Q: What does r2SCAN+U give for MnO6OsRa (C2)?
A: The Os–O nearest-neighbor distance is 1.88 Å, the Mn–O nearest-neighbor distance is 1.89 Å and the Ra–O nearest-neighbor distance is 2.73 Å.

Q: What does r2SCAN give for K2CaMgF6 (P4/mmm)?
A: The electron mass m* in the basal (ab) plane is 0.54 mₑ and the c-axis electron effective mass is 0.55 mₑ.

Q: What does r2SCAN give for the (21-31) facet of NbTa6 (R-3)?
A: The r2SCAN E_ads(NH3, molecular) is -0.99 eV.

Q: What does LAK give for AlGaTe2 (I4/mcm)?
A: The ΔHf is -0.30 eV atom⁻¹.